Calculated properties

Ca5VO6 (C2/m) was studied in r²SCAN + SOC, where its local orbital moment on V with [1 0 0.07] as the spin quantisation axis equals -0.026 μB and its orbital magnetic moment of vanadium with spins along the b axis equals -0.026 μB.